Computed values

trigonal Ba₂H₆Mg (space group P-3m1, trigonal), (01-11) face, outermost layer 2 H, subsurface H, from the bulk band edges / DFT-r2SCAN / surface ionization potential (IP) 5.0 eV
Rb2ScUSe4 (space group P2/m) / r2SCAN+rVV10 / energy above the ground-state hull 19 meV per atom / E_coh 4.56 eV/atom / crystal density 5.40 g/cm^3 / heat of formation with spin-orbit effects included -1.711 eV/atom
monoclinic AcLaRb₂S₄ (space group P2/m, monoclinic), Sb replacing S (next to 2 Ac, 1 La and 3 Rb), substituted fraction x = 1/16 / DFT-HSE06 (remark: doubtful: it includes the strain energy of another functional's geometry) / ΔE_sub 3.8 eV
SrₓCa₁₋ₓTiO₃ (x = 0.5)/NaSbO₃ heterojunction (substrate: NaSbO₃(001)) / a dielectric-dependent hybrid with spin–orbit coupling (remark: this method failed a lab check: barrier for electrons) / conduction band discontinuity ΔE_c (positive if higher in NaSbO₃) -1.053 eV
tetragonal MnRuSe₂ (space group P-4m2, tetragonal), absolute temperature 300 K / r2SCAN+rVV10 / median group velocity of heat-carrying phonons along the direction of highest thermal conductivity 1.8 km s⁻¹ / median relaxation time of heat-carrying phonons along the highest-κ direction 21 ps
tetragonal Cr₄VW₃ (space group P4/mmm, tetragonal) / DFT-r2SCAN / V-projected spin moment magnitude from a calculation with spin-orbit coupling 1.06 μB / total spin moment M_spin with spin–orbit coupling (SOC) 0.94 μB per formula unit
monoclinic C₂H₃MnN₉O (space group P2₁/c, monoclinic) / r2SCAN+rVV10 / magnetic moment 0.0 Bohr magnetons per atom
orthorhombic As₂HfS₂Zr (space group Imm2, orthorhombic) / v2-sregTM / calculated energy band gap 0.0 eV
trigonal CsMoO₆V (space group P3, trigonal) / DFT-r2SCAN / ΔH_f -2.3 eV/atom
tetragonal MnPdSi₂Y (space group I-4m2, tetragonal) / DFT-r2SCAN / ΔH_f -0.8 eV/atom
monoclinic BaGa₇ (space group C2/m, monoclinic) / DFT-r2SCAN / orbital-resolved DOS at E_F for Ba 5d (eV⁻¹ per Ba atom) 0.26 / orbital-resolved DOS at E_F for Ga 4s (eV⁻¹ per Ga atom) 0.071 / orbital-resolved DOS at E_F for Ga 4p (eV⁻¹ per Ga atom) 0.17
orthorhombic BaO₄Sr₃ (space group Cmmm, orthorhombic) / HSE12 / calculated direct gap E_g,dir 4.622 eV / m_h* (harmonic average over directions) 1.171 mₑ
monoclinic IrV₉ (space group C2/m, monoclinic) / MACE-MPA-0 (machine-learned potential) / ΔH_f -0.2 eV/atom
triclinic Cr₂Mn₃O₂₄P₆V (space group P1, triclinic) / r2SCAN+U / conduction-band effective mass along the [11−1] axis 0.91 mₑ / m_e* at 10° from [1−11] 3.3 mₑ / m_e* at 9° from [1−1−1] 4.4 mₑ
LiTaOsSi (space group F-43m) / DFT-r2SCAN / electron density-of-states effective mass 0.70 mₑ / effective conduction band density of states (300 K) 1.5e+19 cm⁻³ / energy difference between the first and second conduction bands 1.76 eV / valence-band hole effective mass 0.53 mₑ / density of states effective mass of holes 2.1 mₑ / effective density of states at the valence band edge at 300 K 7.9e+19 cm⁻³
CsMgH3 (space group R-3m), Cu on Mg's site, site 6c at 0 0 0.38 / r2SCAN with HSE06 band edges (remark: further charges may be stable) / trap level E_t − E_v (+3/+2) 0.64 eV / trap depth E_c − E_t (+3/+2) 3.03 eV / trap level E_t − E_v (+2/+1) 0.70 eV / trap depth E_c − E_t (+2/+1) 2.98 eV / trap level E_t − E_v (+1/0) 2.33 eV / donor ionization energy (+1/0) 1.35 eV